{"compound": "stibioclaudetite (SbAsO3)", "method": "HSE06+D3", "ΔEf [eV per atom]": -1.2}
{"compound": "MoCr", "space_group": "Pm-3m", "method": "GGA-PBE", "cell volume per atom [Å³/atom]": 14}
{"compound": "Cs2BeCo2Te4", "space_group": "P42/nnm", "method": "r2SCAN+rVV10", "volumetric mass density [g/cm^3]": 5.27, "energy above the lowest-energy combination of other phases [meV atom⁻¹]": 65, "E_coh [eV per atom]": 3.39}
{"compound": "Cs2Ni(PO4)(OH)", "space_group": "P21/m", "method": "r²SCAN", "remark": "the magnetic order is undecided", "maximum local magnetic moment [μB]": 1.63, "saturation magnetisation μ_0M_s [T]": 0.12, "FM stabilisation energy against the most favourable competing order [meV per magnetic atom]": 0.0}